Calculated properties

* SnInPd$_4$Gd$_2$ in P4/mmm, #123: PBE net magnetic moment 0.03 μB per formula unit
* TiRbBr$_3$ in Cmcm, #63: r2SCAN+rVV10 net magnetic moment 0.00 μB per formula unit
* Dy3GaO6 in Cmc21: PBE (remark: 4f moments left out) net magnetic moment 0.00 μB per formula unit
* LiEuS2 in R-3m: r2SCAN net magnetic moment 6.0 μB per formula unit
* NdS$_2$ in Pnma, #62: r2SCAN (remark: 4f moments left out) net magnetic moment 0.00 μB per formula unit
* AlCrGa$_2$O$_6$ in R3, #146: HSE06 (remark: other calculations of this phase find no net moment) net magnetic moment 3.0 μB per formula unit
* Sb$_8$Se$_3$ in R-3m, #166: r2SCAN+D4 net magnetic moment 0.00 μB per formula unit
* BeFeSc$_4$ in P2/m, #10: r2SCAN net magnetic moment 0.28 μB per formula unit